compound  space group  case  functional  result
Cs<sub>2</sub>TeSe<sub>3</sub>  Cm, #8  -  HSE06  theoretical least direct gap 2.12 eV
ScB<sub>3</sub>C  Pbam, #55  -  r2SCAN  volume 9.8 Å³ per atom
MnVO<sub>4</sub>  I4<sub>1</sub>md, #109  -  r2SCAN  density 4.94 g/cm³; energy above competing phases 13 meV/atom; cohesive energy 5.54 eV/atom; states at Fermi level 0.02 per eV per atom
IrCu  P4/mmm, #123  -  PBE  volume 13.4 Å³ per atom
Hf2TiN3  P-3m1  on the lattice of Hf2ZrN3  rev-vdW-DF2  density of states within about 0.2 eV of the Fermi level 0.371 states/eV per atom
RbCr<sub>2</sub>F<sub>6</sub>  C2/m, #12  -  r2SCAN+U  density 3.61 g/cm³; energy above competing phases 20 meV/atom
ScMgGe  P6<sub>3</sub>/mmc, #194  -  SevenNet-l3i5 (machine-learned potential)  lowest optical phonon at the zone centre (negative if imaginary) -78.16 cm⁻¹
YCuTe2  P21/m  -  r2SCAN+rVV10  energy of formation -1.04 eV per atom